Calculated properties

crystal	space group	method	remark	E above hull [meV per atom]	density of states at the Fermi level [per eV per atom]	Sommerfeld constant without mass enhancement [mJ/(mol K²)]	ρ_calc [g/cm^3]	formation energy with SOC [eV atom⁻¹]
IrSmSi3	I4mm	DFT-r2SCAN	4f levels left out	0.0	0.26	3.10	8.15	-0.852